r²SCAN gives Sc₄SnN₂S (P6̄m2) a volume of the conventional unit cell of 125.3 Å³ and a number of atoms in the cell of 8.
PBEsol predicts that MgZr₂N₃Cl (P4/mmm) has a cell volume of 94.73 Å³, a number of atoms in the cell of 7 and a volume per atom of 13.53 Å³.
EAM (force field) gives TaW₃Mo₈ (Immm) a volume of the conventional unit cell of 382.0 Å³ and a number of atoms in the cell of 24.
B3PW91 predicts that Cs₃RbAu₄ (Pm3̄m) has a volume of the conventional unit cell of 407.8 Å³ and a number of atoms in the cell of 8.
PBE predicts that cubic perovskite caesium cadmium fluoride (Pm3̄m) has a cell volume (Z = 1) of 94.90 Å³.
PBEsol predicts that Ba₂MnS₃ (Pnma) (remark: not the ground state) has a unit cell volume of 624.6 Å³ and a number of atoms in the cell of 24.
r²SCAN predicts that silver gallium ditelluride (AgGaTe₂) (P2₁/c) has a unit cell volume (16 atoms) of 480.1 Å³.
r²SCAN predicts that Li₆Mn₂ON₂S (Pc) has a cell volume V (Z = 2) of 277.4 Å³.
PBEsol gives Ti₄CO₂N (P4/mmm) a cell volume (16 atoms) of 152.2 Å³.
PBEsol predicts that Ba₂B₁₀O₁₇ (P1̄) (remark: it relaxed far from the starting structure) has a unit cell volume of 627.0 Å³ and a number of atoms in the cell of 58.
r²SCAN gives RuIrGeSi (P2₁) a unit cell volume of 114.4 Å³ and a number of atoms in the cell of 8.
r2SCAN+U predicts that Li₄CuV₅O₁₅Cl (P4) has a conventional cell volume of 365.8 Å³ and a number of atoms in the cell of 26.
HSEsol predicts that MgInAlTe₄ (I4̄) has a unit cell volume (Z = 2) of 459.3 Å³ and a volume per atom of 32.81 Å³.
PBEsol gives ScGaN₂ (P4̄m2) a volume of the conventional unit cell (8 atoms) of 102.1 Å³.
rVV10 gives TaTi₂Se₆ (C2/m) a unit cell volume of 418.0 Å³ and a number of atoms in the cell of 18.
CHGNet 0.3.0 (machine-learned potential) gives Ca₃NbVO₈ (Cm) a cell volume V (Z = 2) of 382.2 Å³ and a volume per atom of 14.70 Å³.